Computed values

Within r²SCAN, SrBaSb<sub>4</sub> [P-1, No. 2] (superlattice with a 2 + 2 repeat) is found to have a mean distance from Ba to its 10 nearest neighbours of 3.641 Å.